First-principles data

Nb2BiS6 [C2/m] / r2SCAN / unit-cell volume (Z = 2): 424.6 Å³